Compound  Symmetry  Method  Volume [Å³ per atom]
W7Ti  Pm-3  PET-OMAD-S (machine-learned potential)  16
SrYPt2As2  P6_3/mmc, hexagonal  DFT-r2SCAN  22